CsFeO2 (space group Fd-3m), transition: Néel by r2SCAN+U fit to orders -> Curie-Weiss temperature from energy mapping -1680 K, spin-wave bandwidth (total-energy mapping method) 156 meV, magnon velocity from energy mapping 50.6 km s⁻¹
PbFeF7 (space group C2/m), transition: Néel by r2SCAN+U fit to orders -> Curie-Weiss temperature from energy mapping -153 K
SrMnP2 (space group Cmme), transition: Néel by r2SCAN fit to orders -> Curie-Weiss temperature from energy mapping -117 K, spin-wave bandwidth (total-energy mapping method) 258 meV, magnon velocity from energy mapping 92.4 km s⁻¹
trigonal MnPd2F6 (space group P-31m), transition: Curie by r2SCAN+U fit to orders -> Curie-Weiss temperature from energy mapping -493 K, spin-wave bandwidth (total-energy mapping method) 108 meV, spin stiffness D (fit to magnetic orderings) 1674 meV Å²